formula & symmetry & method & remark & result \\
\hline
interface of Hg$_{x}$Cd$_{1-x}$Se (x = 0.375) with Hg$_{x}$Cd$_{1-x}$Se (x = 0.0625), (001) orientation, at the in-plane lattice constant of GaSb & - & HSE06 + spin-orbit coupling & - & conduction band offset of Hg$_{0.0625}$Cd$_{0.9375}$Se with respect to Hg$_{0.375}$Cd$_{0.625}$Se 0.370 eV; valence band offset of Hg$_{0.375}$Cd$_{0.625}$Se with respect to Hg$_{0.0625}$Cd$_{0.9375}$Se 0.186 eV; calculated E$_{g}$(Hg$_{0.375}$Cd$_{0.625}$Se) 0.705 eV; calculated E$_{g}$(Hg$_{0.0625}$Cd$_{0.9375}$Se) 1.260 eV \\
non-crystalline Si$_{0.63}$Al$_{0.28}$B$_{0.09}$O$_{0.96}$N$_{0.57}$ & - & r²SCAN+rVV10 & a learned potential made the glass & harmonic specific heat at 100 K 0.218 J/(g K); harmonic specific heat at 150 K 0.377 J/(g K); harmonic specific heat at 200 K 0.519 J/(g K); harmonic specific heat at 250 K 0.640 J/(g K); harmonic specific heat at room temperature 0.741 J/(g K); harmonic specific heat at 400 K 0.893 J/(g K) \\
Fm-3m Ni(100) on I-42m Cu2HgGeS4(001) & - & r²SCAN+rVV10 & this method failed a lab check: work of separation & interfacial work of separation 2.47 J/m2 \\
CrHfF6 & I4/mmm & r²SCAN+U & - & average Bader volume of Cr 10.5 Å3; average Bader volume of Hf 9.8 Å3; average Bader volume of F 16.7 Å3 \\